Crystal	Method	Result
cubic LaP (100) with a trigonal Ta2C (10-10) overlayer	r2SCAN+rVV10	smallest cross-interface atomic separation 2.50 Å; interface dipole 0.802 eV
tetragonal SnO2 (101) with a SiO2 (101) (I-42d) overlayer, fit 2	r2SCAN+rVV10	smallest cross-interface atomic separation 1.68 Å
hexagonal MgTe (10-10) with an α-Ga (100) overlayer	r2SCAN+rVV10	smallest cross-interface atomic separation 2.76 Å; interface dipole -0.24 eV
cubic SrS (100) with a cubic SiC2N4 (100) overlayer	r2SCAN+rVV10	smallest cross-interface atomic separation 2.11 Å